Crystal; Symmetry; Method; Remark; Result
CdPt5Sb; P4/mmm, tetragonal; r2SCAN; -; total spin moment 0.00 μB per formula unit
monoclinic ErO2H; -; r2SCAN+rVV10; 4f moments left out; net magnetic moment 0.00 μB per formula unit
antifluorite Rb2O; Fm-3m; r2SCAN; -; net moment per formula unit 0.00 μB
Au6Ti; P4/n, tetragonal; r2SCAN; the magnetic order is undecided; total spin moment per formula unit 0.15 μB
AgLi2Br2Cl; P-3m1, trigonal; r2SCAN; -; total magnetic moment 0.00 μB/formula unit
CNSF5; Pnma, orthorhombic; r2SCAN+rVV10; -; total magnetic moment 0.00 μB per formula unit
NbAg2SbO6; C2/m, monoclinic; r2SCAN; -; magnetic moment 0.00 μB/formula unit
SnMo5; P4/nmm, tetragonal; r2SCAN; -; magnetic moment 0.00 μB/formula unit